At the PBEsol level, AsNSnZn (space group R3m) shows a cell volume V (hexagonal axes) of 224.8 Å³ and a number of atoms in the cell of 12.